Simulation summary

MgV4O10 (space group Pm) / r2SCAN+U / volume of the unit cell (15 atoms) 176.2 Å³ / volume per atom 11.75 Å³
RuFe$_{3}$N (ruthenium iron nitride) (space group C2) / DFT (PBE) / volume of the unit cell 227.7 Å³ / number of atoms in the cell 20 / volume per atom 11.38 Å³
cubic double perovskite Sr₂MnWO₆ / r2SCAN meta-GGA / volume of the unit cell (Z = 4) 521.6 Å³ / volume per atom 13.04 Å³
ScZr$_{2}$C$_{3}$ (scandium zirconium carbide) (space group I4/mmm) / BLYP / volume of the unit cell (Z = 2) 161.5 Å³
chalcopyrite MgSiAs2 (space group I-42d) / r2SCAN meta-GGA / volume of the unit cell 373.9 Å³ / number of formula units Z 4 / volume per atom 23.37 Å³
NaCaLuH$_{6}$ (sodium calcium lutetium hydride) (space group P-6) / PET-OMat-S+D3(BJ) (machine-learned potential) / volume of the unit cell (Z = 1) 93.55 Å³
Si$_{3}$P$_{4}$ (space group Fd-3m) / PBEsol+D3(BJ) / volume of the unit cell 919.1 Å³ / number of atoms in the cell 56 / volume per atom 16.41 Å³
CaPbO3 (space group Pnma) / r2SCAN+rVV10 / volume of the unit cell 270.8 Å³ / number of formula units Z 4
CdAsBr (space group P2$_{1}$/m) / r2SCAN+D3(BJ) / volume of the unit cell (6 atoms) 174.3 Å³ / volume per atom 29.06 Å³
RaMgAsH (space group P3m1) / DFT (PBEsol) / volume of the unit cell 92.10 Å³ / number of formula units Z 1
TcCuAgCl₆ (space group R3) / DFT-LDA / volume of the unit cell (hexagonal axes) 536.6 Å³ / number of atoms in the cell 27
Fe$_{2}$OsAl intermetallic (space group Pmmm) / r2SCAN meta-GGA / volume of the unit cell (4 atoms) 51.60 Å³ / volume per atom 12.90 Å³
SrGaN (space group P4/nmm) / HSE06 hybrid DFT / volume of the unit cell 112.4 Å³ / number of atoms in the cell 6 / volume per atom 18.73 Å³
Ti2V2Si3Pd (space group Pm) / MACE-MPA-0 (machine-learned potential) / volume of the unit cell 117.2 Å³ / number of formula units Z 1 / volume per atom 14.65 Å³
TaMoC2 (space group P-6m2) / MACE-MPA-0 (machine-learned potential) / volume of the unit cell (4 atoms) 43.82 Å³ / volume per atom 10.95 Å³
SbAsSe$_{4}$ (space group P2$_{1}$) / r2SCAN+rVV10 / volume of the unit cell 643.2 Å³ / number of atoms in the cell 24
TiTa$_{2}$O$_{6}$ (titanium tantalum oxide) (space group P4$_{2}$/mnm) / DFT (PBE) / volume of the unit cell 211.7 Å³ / number of formula units Z 2
GaInN$_{2}$ (gallium indium nitride) (space group C2/m) / SevenNet-0 (machine-learned potential) / volume of the unit cell 281.5 Å³ / number of formula units Z 6
YAg$_{3}$Al$_{2}$ intermetallic (space group Cmmm) / DFT (PBEsol) / volume of the unit cell (12 atoms) 222.4 Å³
NaLiTe (sodium lithium telluride) (space group P6$_{3}$mc) / r2SCAN+rVV10 / volume of the unit cell 142.2 Å³ / number of atoms in the cell 6 / volume per atom 23.70 Å³
Sr$_{2}$Al$_{3}$ intermetallic (space group Cmcm) / r2SCAN meta-GGA / volume of the unit cell (Z = 4) 594.3 Å³ / volume per atom 29.71 Å³
Mg2GePbP4 (space group I-4) / MACE-MPA-0 (machine-learned potential) / volume of the unit cell (16 atoms) 395.7 Å³
BaCaSn$_{2}$O$_{6}$ (barium calcium tin oxide) (space group P4/mmm) / rigid-ion Morse (force field) / volume of the unit cell 134.8 Å³ / number of formula units Z 1
CdPtIn (space group F-43m) / HSE06 hybrid DFT / volume of the unit cell (12 atoms) 262.8 Å³